DFT results

With RPBE, we obtain for a (101̄0)-oriented surface of ThFeCo₄ (space group P6̄m2) an adsorption energy of N by RPBE of -1.75 eV.
Calculations on the (010) surface of Hf3CuO (space group Cmcm) with RPBE yield an adsorption energy of N by RPBE of -2.96 eV.